Ia-3 Y2O3(110) on top of F-43m GaSb(110) by r²SCAN+rVV10 with HSE06 band edges -> barrier height for holes going from Y2O3 to GaSb -2.73 eV, barrier height for electrons going from GaSb to Y2O3 2.34 eV
F-43m CdS(110) on top of I-42d CuInSe2(101), fit 2 by r²SCAN+rVV10 with HSE06 band edges -> barrier height for holes going from CdS to CuInSe2 -0.988 eV, barrier height for electrons going from CuInSe2 to CdS 0.381 eV [experiment: the interface of CdS with CuInSe2 (chalcopyrite): valence band offset = 0.8 eV (in size, single crystal, (011) face, 298 K, CdS deposited at room temperature, non-reactive interface, photoelectron spectroscopy), conduction band offset = 0.7 eV (in size, single crystal, (011) face, 298 K, CdS deposited at room temperature, non-reactive interface, photoelectron spectroscopy)]
F-43m ZrCoBi(110) on top of P3121 Te(10-10) by r²SCAN+rVV10 with HSE06 band edges -> barrier height for holes going from ZrCoBi to Te -0.36 eV, barrier height for electrons going from Te to ZrCoBi 0.52 eV
P63/mmc WS2(0001) on top of C2/c Nb2O5(100) by r²SCAN+rVV10 with HSE06 band edges -> barrier height for holes going from WS2 to Nb2O5 2.97 eV, barrier height for electrons going from Nb2O5 to WS2 0.37 eV
I41/a SrWO4(001) on top of C2/m As2Te3(001) by r²SCAN+rVV10 with HSE06 band edges -> barrier height for holes going from SrWO4 to As2Te3 -3.47 eV, barrier height for electrons going from As2Te3 to SrWO4 1.82 eV
I4/mmm SrO2(001) on P42/mcm AgTaF6(001) by r²SCAN+rVV10 with HSE06 band edges -> barrier height for holes going from SrO2 to AgTaF6 1.88 eV, barrier height for electrons going from AgTaF6 to SrO2 1.39 eV
F-43m InAs(110) on top of I-42d CdSnAs2(110) by r²SCAN+rVV10 with dielectric-dependent hybrid r²SCAN band edges (remark: not checked against measurements) -> barrier height for holes going from InAs to CdSnAs2 -0.04 eV, barrier height for electrons going from CdSnAs2 to InAs 0.06 eV
P2/c NiWO4(120) on top of Pna21 ZnSiN2(010) by r²SCAN+rVV10 with HSE06 band edges -> barrier height for holes going from NiWO4 to ZnSiN2 -0.68 eV, barrier height for electrons going from ZnSiN2 to NiWO4 -1.67 eV
I4mm BaSrTi2O6(100) [perovskite (110)] on I-42d AgInS2(110) by r²SCAN+rVV10 with HSE06 band edges -> barrier height for holes going from BaSrTi2O6 to AgInS2 -2.25 eV, barrier height for electrons going from AgInS2 to BaSrTi2O6 -0.40 eV
Fm-3m PbS(111) on top of P63mc CdS(0001)A by r²SCAN+rVV10 with HSE06 band edges (remark: this method missed its lab check) -> barrier height for holes going from PbS to CdS 1.63 eV, barrier height for electrons going from CdS to PbS -0.12 eV
R-3m CdCl2(0001) on top of P-31m CaSb2O6(10-11) by r²SCAN+rVV10 with HSE06 band edges -> barrier height for holes going from CdCl2 to CaSb2O6 0.248 eV, barrier height for electrons going from CaSb2O6 to CdCl2 0.305 eV
F-43m GaAs(110) on P-3m1 Mg3Sb2(0001) by r²SCAN+rVV10 with HSE06 band edges -> barrier height for holes going from GaAs to Mg3Sb2 -0.350 eV, barrier height for electrons going from Mg3Sb2 to GaAs 0.438 eV
F-43m ZnSe(110) on R-3m B(11-20) by r²SCAN+rVV10 with HSE06 band edges -> barrier height for holes going from ZnSe to B -1.18 eV, barrier height for electrons going from B to ZnSe -0.886 eV
Fm-3m BaF2(111) on top of Pnma SrV2O6(100) by r²SCAN+rVV10 with HSE06 band edges -> barrier height for holes going from BaF2 to SrV2O6 0.798 eV, barrier height for electrons going from SrV2O6 to BaF2 5.43 eV
R-3m TlSbTe2(10-14) on F-43m GaP(110) by r²SCAN+rVV10 with HSE06 band edges -> barrier height for holes going from TlSbTe2 to GaP 0.645 eV, barrier height for electrons going from GaP to TlSbTe2 -1.46 eV
F-43m CuI(110) on top of P-4m2 AlInAs2(100) [zincblende (110)] by hybrid DFT (HSE06) (remark: not checked against measurements) -> barrier height for holes going from CuI to AlInAs2 -0.20 eV, barrier height for electrons going from AlInAs2 to CuI 0.93 eV